With GGA-PBEsol, we obtain for the (001) Sn3Se4 surface [C2/m, monoclinic] (12.4 Å slab) a WF of 4.92 eV.
Calculations on neutral selenium on the carbon site in a sheet of Ta3CSe3 (supercell of 28 atoms) with GGA-PBEsol yield a WF of 4.87 eV.
With r²SCAN, we obtain for the (001) KAuSn surface [C2/m, monoclinic] a WF of 1.88 eV.
Calculations on the (110) L12 Cu3Al surface (terminated by a half-occupied layer of Cu over CuAl) with r²SCAN yield a WF of 4.57 eV.
Calculations on the (110) TiIrCuAl surface [F-43m, cubic] (4.3 Å slab) with HISS+SOC yield a WF of 4.36 eV.
With r2SCAN+rVV10, we obtain for the (112) surface of Th4AuBi2As [P4/mmm] a WF of 3.46 eV.
With r²SCAN, we obtain for the (001) BaMgIn11 surface [C2/m, monoclinic] (terminated by 2 In over 2 In and MgIn) a WF of 4.13 eV.
With GGA-PBEsol, we obtain for the (001) surface of FeTi2O5 [Cmcm] (15.0 Å film) a WF of 3.75 eV.